First-principles data

DFT-PBEsol run on Sn₃GeO₈ (C2/m) finished: unit-cell volume = 275.4 Å³, number of formula units Z = 2
r2SCAN+rVV10 run on Cs₃Dy₃HfS₈ (R3̄m) finished: unit cell volume (hexagonal axes) = 1318 Å³, number of atoms in the cell = 45